We ran BLYP on Ta₂PtPd [Cmmm] and found that its unit-cell volume is 137.7 Å³ and its number of formula units Z is 2.

When Ba₂PbSrO₄ [P4/mmm] is calculated with SevenNet-l3i5 (machine-learned potential), the unit-cell volume is 161.2 Å³, the number of atoms in the cell is 8 and the volume per atom is 20.15 Å³.

When V₅Si₃C Nowotny phase is calculated with r2SCAN, the unit-cell volume (Z = 2) is 213.1 Å³ and the volume per atom is 11.84 Å³.

We ran r2SCAN on MgGaSi [P4/nmm] and found that its unit-cell volume (6 atoms) is 112.7 Å³.

When NaMgRhH₆ [F-43m] is calculated with r2SCAN, the unit-cell volume (36 atoms) is 313.9 Å³.

We ran SevenNet-l3i5+D3(BJ) (machine-learned potential) on HgCd₃S₂Se₂ [P3m1] and found that its unit-cell volume is 217.7 Å³, its number of formula units Z is 1 and its volume per atom is 27.21 Å³.

We ran PET-OMat-S (machine-learned potential) on Zn₅S₃Te₂ [I4/mmm] and found that its unit-cell volume is 411.0 Å³ and its number of formula units Z is 2.

When antifluorite Be₂Si is calculated with HSEsol, the unit-cell volume is 145.4 Å³ and the number of formula units Z is 4.

We ran PET-OMat-S (machine-learned potential) on PdNiSi [P-62m] and found that its unit-cell volume is 114.6 Å³, its number of formula units Z is 3 and its volume per atom is 12.73 Å³.

We ran HSE12s on CrTa₄NbB₆ [P2/m] and found that its unit-cell volume is 137.0 Å³ and its number of formula units Z is 1.

We ran LDA on Ag₅Pt [Pmmm] and found that its unit-cell volume (6 atoms) is 94.91 Å³.

We ran r2SCAN on RbTe2O6 [C2/m] and found that its unit-cell volume (Z = 12) is 1622 Å³.